Within LDA, POFCl2 [P2_1/c, no. 14] (at 8 GPa) is found to have a computed minimum direct band gap of 5.383 eV.
Within B1WC, Cd4SSe2Te [P-4m2] is found to have a computed minimum direct band gap of 1.239 eV.
CdSb-type zinc monoarsenide (at 16 GPa) was studied in revM11 (remark: doubtful), where its computed minimum direct band gap equals 6.284 eV.
The (11-20) surface of SrPtO3 [R-3] (11.1 Å film) was studied in r²SCAN, where its computed minimum direct band gap equals 0.933 eV.